NASICON-type KHf2P3O12 / r²SCAN / vibrational entropy (50 K) 36 J/(mol K) / vibrational entropy (100 K) 106 J/(mol K) / vibrational entropy (200 K) 238 J/(mol K) / vibrational entropy (298 K) 346 J/(mol K) / vibrational entropy (600 K) 589 J/(mol K) / vibrational entropy (1000 K) 797 J/(mol K)
Y2O3 (R-3c) / r²SCAN / vibrational entropy (50 K) 5.0 J/(mol K) / vibrational entropy (100 K) 23.0 J/(mol K) / vibrational entropy (200 K) 66.0 J/(mol K) / vibrational entropy (298 K) 103.0 J/(mol K) / vibrational entropy (600 K) 181.0 J/(mol K) / vibrational entropy (1000 K) 242.5 J/(mol K); vs experiment: Y2O3 (cubic, Ia-3): standard entropy = 99 J/(mol K) (298 K)
Cu2CoCrO4 (P-3m1) / r2SCAN+U / vibrational entropy (50 K) 9.6 J/(mol K) / vibrational entropy (100 K) 35.2 J/(mol K) / vibrational entropy (200 K) 91.2 J/(mol K) / vibrational entropy (298 K) 141.6 J/(mol K) / vibrational entropy (600 K) 257.6 J/(mol K) / vibrational entropy (1000 K) 354.4 J/(mol K)
LiFeGe2O6 (C2/c) / r2SCAN+U / vibrational entropy (50 K) 8 J/(mol K) / vibrational entropy (100 K) 36 J/(mol K) / vibrational entropy (200 K) 107 J/(mol K) / vibrational entropy (298 K) 172 J/(mol K) / vibrational entropy (600 K) 317 J/(mol K) / vibrational entropy (1000 K) 437 J/(mol K)
PrRbS2 (R-3m) / r2SCAN+rVV10 / vibrational entropy (50 K) 19.2 J/(mol K) / vibrational entropy (100 K) 54.8 J/(mol K) / vibrational entropy (200 K) 110.0 J/(mol K) / vibrational entropy (298 K) 146.8 J/(mol K) / vibrational entropy (600 K) 214.4 J/(mol K) / vibrational entropy (1000 K) 265.2 J/(mol K)
Al2Ba3Ge2 (Immm) / r²SCAN / vibrational entropy (50 K) 47.6 J/(mol K) / vibrational entropy (100 K) 121.8 J/(mol K) / vibrational entropy (200 K) 223.3 J/(mol K) / vibrational entropy (298 K) 288.4 J/(mol K) / vibrational entropy (600 K) 408.1 J/(mol K) / vibrational entropy (1000 K) 496.3 J/(mol K)
Ag3NbSe2S2 (Cmm2) / r2SCAN+rVV10 / vibrational entropy (50 K) 60.8 J/(mol K) / vibrational entropy (100 K) 130.4 J/(mol K) / vibrational entropy (200 K) 236.0 J/(mol K) / vibrational entropy (298 K) 308.0 J/(mol K) / vibrational entropy (600 K) 442.4 J/(mol K) / vibrational entropy (1000 K) 543.2 J/(mol K)
CoZnON (P4/nmm) / r²SCAN / vibrational entropy (50 K) 6.0 J/(mol K) / vibrational entropy (100 K) 21.2 J/(mol K) / vibrational entropy (200 K) 54.4 J/(mol K) / vibrational entropy (298 K) 83.2 J/(mol K) / vibrational entropy (600 K) 144.0 J/(mol K) / vibrational entropy (1000 K) 193.2 J/(mol K)
HfLa2O5 (C2/c) / r²SCAN / vibrational entropy (50 K) 16.0 J/(mol K) / vibrational entropy (100 K) 55.2 J/(mol K) / vibrational entropy (200 K) 131.2 J/(mol K) / vibrational entropy (298 K) 192.0 J/(mol K) / vibrational entropy (600 K) 316.8 J/(mol K) / vibrational entropy (1000 K) 416.0 J/(mol K)
PrSbO4 (P2_1/c) / r²SCAN / vibrational entropy (50 K) 7.8 J/(mol K) / vibrational entropy (100 K) 30.0 J/(mol K) / vibrational entropy (200 K) 78.0 J/(mol K) / vibrational entropy (298 K) 119.4 J/(mol K) / vibrational entropy (600 K) 208.8 J/(mol K) / vibrational entropy (1000 K) 282.0 J/(mol K)
ZrMoGe (Pnma) / r²SCAN / vibrational entropy (50 K) 4.8 J/(mol K) / vibrational entropy (100 K) 23.7 J/(mol K) / vibrational entropy (200 K) 61.2 J/(mol K) / vibrational entropy (298 K) 87.6 J/(mol K) / vibrational entropy (600 K) 138.0 J/(mol K) / vibrational entropy (1000 K) 175.8 J/(mol K)
SnCdK2 (Cmcm) / r²SCAN / vibrational entropy (50 K) 44.4 J/(mol K) / vibrational entropy (100 K) 97.2 J/(mol K) / vibrational entropy (200 K) 161.2 J/(mol K) / vibrational entropy (298 K) 200.0 J/(mol K) / vibrational entropy (600 K) 269.2 J/(mol K) / vibrational entropy (1000 K) 320.0 J/(mol K)
Sr2GeSe2S2 (P21/m) / r2SCAN+rVV10 / vibrational entropy (50 K) 41.3 J/(mol K) / vibrational entropy (100 K) 105.0 J/(mol K) / vibrational entropy (200 K) 199.5 J/(mol K) / vibrational entropy (298 K) 262.5 J/(mol K) / vibrational entropy (600 K) 380.1 J/(mol K) / vibrational entropy (1000 K) 468.3 J/(mol K)
Fe4SrBaO8 (P-31m) / r2SCAN+U / vibrational entropy (50 K) 34 J/(mol K) / vibrational entropy (100 K) 105 J/(mol K) / vibrational entropy (200 K) 234 J/(mol K) / vibrational entropy (298 K) 335 J/(mol K) / vibrational entropy (600 K) 547 J/(mol K) / vibrational entropy (1000 K) 718 J/(mol K)
CrZn2MgN4 (Pmn2_1) / r²SCAN / vibrational entropy (50 K) 7.2 J/(mol K) / vibrational entropy (100 K) 32.0 J/(mol K) / vibrational entropy (200 K) 88.8 J/(mol K) / vibrational entropy (298 K) 139.2 J/(mol K) / vibrational entropy (600 K) 255.2 J/(mol K) / vibrational entropy (1000 K) 350.4 J/(mol K)
ordered Cd0.5Zn0.5Te (Cm) / r2SCAN+rVV10 / vibrational entropy (50 K) 17.6 J/(mol K) / vibrational entropy (100 K) 39.6 J/(mol K) / vibrational entropy (200 K) 69.8 J/(mol K) / vibrational entropy (298 K) 88.8 J/(mol K) / vibrational entropy (600 K) 123.0 J/(mol K) / vibrational entropy (1000 K) 148.4 J/(mol K)
mercury difluoride (HgF2) (Fm-3m) / r²SCAN / vibrational entropy (50 K) 13.8 J/(mol K) / vibrational entropy (100 K) 36.9 J/(mol K) / vibrational entropy (200 K) 74.4 J/(mol K) / vibrational entropy (298 K) 101.1 J/(mol K) / vibrational entropy (600 K) 150.9 J/(mol K) / vibrational entropy (1000 K) 188.7 J/(mol K)
ZnInGaSe2S2 (C2) / r²SCAN / vibrational entropy (50 K) 31.5 J/(mol K) / vibrational entropy (100 K) 85.4 J/(mol K) / vibrational entropy (200 K) 174.3 J/(mol K) / vibrational entropy (298 K) 236.6 J/(mol K) / vibrational entropy (600 K) 353.5 J/(mol K) / vibrational entropy (1000 K) 441.7 J/(mol K)
GaCdPS (R3m) / r²SCAN / vibrational entropy (50 K) 16.0 J/(mol K) / vibrational entropy (100 K) 42.8 J/(mol K) / vibrational entropy (200 K) 89.2 J/(mol K) / vibrational entropy (298 K) 123.2 J/(mol K) / vibrational entropy (600 K) 189.2 J/(mol K) / vibrational entropy (1000 K) 239.2 J/(mol K)
RhFeBa3O6 (R-3c) / r2SCAN+U / vibrational entropy (50 K) 23 J/(mol K) / vibrational entropy (100 K) 78 J/(mol K) / vibrational entropy (200 K) 186 J/(mol K) / vibrational entropy (298 K) 272 J/(mol K) / vibrational entropy (600 K) 446 J/(mol K) / vibrational entropy (1000 K) 582 J/(mol K)
ReTb3O7 (Amm2) / r²SCAN / vibrational entropy (50 K) 21 J/(mol K) / vibrational entropy (100 K) 70 J/(mol K) / vibrational entropy (200 K) 166 J/(mol K) / vibrational entropy (298 K) 245 J/(mol K) / vibrational entropy (600 K) 414 J/(mol K) / vibrational entropy (1000 K) 548 J/(mol K)
PtCaTeO6 (P312) / r²SCAN / vibrational entropy (50 K) 9.9 J/(mol K) / vibrational entropy (100 K) 36.9 J/(mol K) / vibrational entropy (200 K) 100.8 J/(mol K) / vibrational entropy (298 K) 158.4 J/(mol K) / vibrational entropy (600 K) 288.9 J/(mol K) / vibrational entropy (1000 K) 397.8 J/(mol K)
Cu2CdSnSe2S2 (C2) / r²SCAN / vibrational entropy (50 K) 46.4 J/(mol K) / vibrational entropy (100 K) 116.8 J/(mol K) / vibrational entropy (200 K) 224.0 J/(mol K) / vibrational entropy (298 K) 296.8 J/(mol K) / vibrational entropy (600 K) 432.0 J/(mol K) / vibrational entropy (1000 K) 532.8 J/(mol K)
alpha-silver antimony disulfide (AgSbS2) (C2/c) / r²SCAN / vibrational entropy (50 K) 33.2 J/(mol K) / vibrational entropy (100 K) 69.6 J/(mol K) / vibrational entropy (200 K) 122.8 J/(mol K) / vibrational entropy (298 K) 158.8 J/(mol K) / vibrational entropy (600 K) 226.0 J/(mol K) / vibrational entropy (1000 K) 276.4 J/(mol K); vs experiment: AgSbS2 (phase not stated): standard entropy = 175.1 J/(mol K) (298 K, EMF)